Ca₂Ag₂F₇ (C2/m) | DFT (r2SCAN) | electron mass 19° off the c-axis: 8.7 m_0 | electron effective mass me* along the b direction: 20 m_0 | effective mass of electrons at an angle of 19° to the normal of the (100) plane: 25 m_0
ZnFe7Si4O16 (Cm) | r2SCAN+U | site magnetic moment (max.): 3.49 μB | saturation magnetisation μ_0M_s: 0.15 T | energy by which FM order is favored over the best competing order: -14 meV per magnetic atom
L12-ordered Cu₃Ag | EAM (force field) | minimum optical phonon frequency ω_min at the Γ point (imaginary modes negative): 118.2 cm-1
NiSn4 (Ccce) | DFT (r2SCAN) | stiffness coefficient c11: 128 GPa | stiffness coefficient c12: 43.9 GPa | stiffness coefficient c13: 40.7 GPa | stiffness coefficient c22: 72.2 GPa | stiffness coefficient c23: 35.6 GPa | stiffness coefficient c33: 125 GPa
CdBeSiS₄ (I-4) | GW (G0W0 from r2SCAN) | theoretical band-gap energy: 4.41 eV
LiCd₂GaSe₃S (Cm) | MACE-MPA-0 (machine-learned potential) | atomic volume: 26.2 Å3/atom
CdGaSbTe (R3m), holes | r2SCAN + SOC (remark: The undoped crystal's own electrons and holes change the coefficient by 10 μV/K or more up to 10¹⁸ per cm³ at 300 K, up to 10¹⁹ at 600 K and up to 10¹⁹ at 900 K, and the second set's often at heavier doping and lower temperature too. Those values, of which some even have their sign reversed, hang on the gap, and on giving electrons and holes the same relaxation time. r2SCAN usually makes a gap too narrow. HSE06 gives these bands a gap of 0.41 eV) | (PF/τ)_max (300 K, abs(S) ≥ 100 μV/K): 3.7 ×10¹⁰ W/(m K² s) | (PF/τ)_max (600 K, abs(S) ≥ 100 μV/K): 13 ×10¹⁰ W/(m K² s)
Ca₂Ir₃PtGe₄ (P-4m2) | DFT (r2SCAN) | plasma frequency ωp: 3.77 eV | Fermi-surface rms average of vF: 4.15 ×10⁵ m/s | electrical resistivity times electron MFP: 16.4 ×10⁻¹⁶ Ω m² | lowest Drude plasma frequency: 2.34 eV | ħω_p (max): 4.31 eV | resistivity scaling figure of merit ρλ for the best axis: 13.0 ×10⁻¹⁶ Ω m²
MoRuGe (P-6m2) | DFT (r2SCAN) | Debye temperature from elastic constants: 419.9 K
MgNiRh₂ (P4/mmm) | DFT (r2SCAN) | plasma frequency ωp: 4.47 eV | Fermi-surface rms average of vF: 4.16 ×10⁵ m/s | electrical resistivity times electron MFP: 11.0 ×10⁻¹⁶ Ω m² | lowest Drude plasma frequency: 4.45 eV | ħω_p (max): 4.52 eV | resistivity scaling figure of merit ρλ for the best axis: 10.9 ×10⁻¹⁶ Ω m²
Pt (I4/mmm) | DFT (r2SCAN) | PDOS(EF) of platinum 5d orbitals per eV per atom of Pt: 0.90
Ir₅Pt (Cmmm), (010) surface, 11.6 Å film | DFT (r2SCAN) | workfunction: 5.63 eV
amorphous aluminum hafnium zirconium yttrium oxide (Al₀.₇₂Hf₀.₁₂Zr₀.₀₉Y₀.₀₇O₁.₆₀₅) | r2SCAN+rVV10 (remark: a learned potential made the glass; this method failed its lab check; its conductivities tend to be low) | AF thermal conductivity at 100 K: 0.446 W/m-K | AF thermal conductivity at 150 K: 0.684 W/m-K | AF thermal conductivity at 200 K: 0.871 W/m-K | AF thermal conductivity at 250 K: 1.01 W/m-K | AF thermal conductivity at 400 K: 1.25 W/m-K | AF thermal conductivity at 500 K: 1.33 W/m-K
Mg₂PdZn (Cmcm) | DFT (r2SCAN) | stiffness coefficient c44: 29.4 GPa | stiffness coefficient c55: 27.1 GPa | stiffness coefficient c66: 36.8 GPa
Sc₂OI₃ (C2/m) | r2SCAN+rVV10 shifted to the HSE06 gap | refractive index at 589 nm for light polarized at 10° to a: 1.73 | index of refraction along b at a wavelength of 589 nm: 2.98 | n (λ = 589 nm, E at 31° to c): 3.39
CsK₃Sb₂O₅ (Cm) | DFT (r2SCAN) | principal EFG component Vzz at the Cs site: 13.4 ×10²¹ V/m² | Cs quadrupolar asymmetry parameter ηQ: 0.25 | magnitude of the Cs quadrupole coupling constant: 1.11 MHz | highest zero-field quadrupole resonance frequency of the Cs nuclei: 0.236 MHz
NiNb₂O₆ (P321) | r2SCAN+U shifted to the HSE06 gap | index of refraction at 589 nm for light polarized perpendicular to the c-axis: 2.38 | RI at 589 nm (along c): 2.54
K₆Si₂O₇ (P2₁/c), nitrogen atom occupying an oxygen lattice site (NO), site 2a at 0 0 0 | r2SCAN with HSE06 band edges | emission linewidth at 300 K for electron capture by the 0 charge state: 0.75 eV
SrOs₃RhB₄ (I-4) | r2SCAN, with independent particles | optical constant k of the film at 365 nm: 2.54 | thin-film refractive index (n) at λ = 365 nm: 2.44
InAl3N3As (R3m), +1.5% biaxial strain in the (0001) plane | hybrid DFT (HSE06) | density of states within about 0.2 eV of the Fermi energy: 0.073 states/eV per atom | mean biaxial stress (tension positive): 3.759 GPa
Sr₂Ca₂Au (C2/m) | DFT (r2SCAN) | energy above the convex hull: 72 meV atom⁻¹ | cohesive energy: 2.56 eV per atom | D_calc: 3.63 g/cc | formation energy with SOC: -0.328 eV per atom
olivine-type CaYGaO₄ (Pnma) | DFT (r2SCAN) | electronic dielectric constant: 3.42 | ionic permittivity: 7.18 | n: 1.85 | optical anisotropy Δn: 0.003 | sub-bandgap reflectance: 0.089 | electronic polarizability: 10.5 Å³ per formula unit
C₂₀H₁₉NO₄S (P1) | r2SCAN+rVV10 | VB1–VB2 splitting: 0.74 eV
Zr₂In₉ (P-3), neutral zirconium-site vacancy (VZr), 33-atom cell, In-rich | DFT (LDA) (remark: doubtful: it includes the strain energy of another functional's geometry) | defect formation energy: 0.50 eV
Ti₃MoCu₂ (P4/mmm), (110) surface, 8.9 Å film | SG4 (remark: doubtful: it includes the strain energy of another functional's geometry) | γ_surf: 2.20 J/m²
YAl7N8 (Cm) | DFT (r2SCAN) (remark: signs depend on the cell's orientation) | clamped-ion electro-optic coefficient r23: -0.74 pm/V | clamped-ion electro-optic coefficient r42: -0.74 pm/V | clamped-ion electro-optic coefficient r33: 0.55 pm/V | clamped-ion electro-optic coefficient r21: 0.40 pm/V | clamped-ion electro-optic coefficient r13: 0.09 pm/V
thortveitite-type Co₂As₂O₇, at 15 GPa | DFT (r2SCAN) (remark: doubtful: the cells may be in different spin or electronic states, so their differences needn't come from the stated change) | minimum optical phonon frequency ω_min at the Γ point (imaginary modes negative): -149.1 cm-1
MgCo2Ga3 (Cmcm) | DFT (r2SCAN) (remark: The state that began with all its spins parallel has lost its moments, and lies 24 meV per spin above this order in r2SCAN, which is far less than parallel spins do in the model. So its spins don't follow the model, and none of these values can be relied on) | MFA critical temperature Tc: 744 K | Weiss temperature θW: -491 K | energy span of the magnon dispersion: 654 meV
Si₃GeSn₂ (I-4m2) | GFN1-xTB (tight binding) | bulk modulus: 71 GPa
YAg(CO₃)₂ (C2/c), conduction-band electrons | r2SCAN + SOC | largest ratio of power factor to scattering time at 300 K: 3.9 ×10¹⁰ W/(m K² s) | largest ratio of power factor to scattering time at 600 K: 10 ×10¹⁰ W/(m K² s) | largest ratio of power factor to scattering time at 900 K: 18 ×10¹⁰ W/(m K² s)
tetragonal AgGaSe₂(101) on tetragonal AgAlSe₂(101) | r2SCAN+rVV10 | work of separation: 1.08 J/m² | shortest interfacial contact distance: 2.39 Å | interface dipole: -0.31 eV
NaSi₂N₃ (Cmc2₁), at 300 K | DFT (r2SCAN) | lattice contribution to the thermal conductivity: 39 W/m-K | phonon thermal conductivity of the isotopically pure crystal: 39 W/m-K | lattice thermal conductivity at a crystallite size of 100 nm: 16 W/m-K | phonon thermal diffusivity Dph: 16 mm²/s | volumetric specific heat at constant volume: 2.39 MJ/(m³ K) | heat-capacity-weighted anharmonic phonon linewidth as a percentage of frequency: 0.60